Calculated properties

Q: What does PBE give for rock salt hafnium nitride?
A: The conventional cell volume (Z = 4) is 94.14 Å³.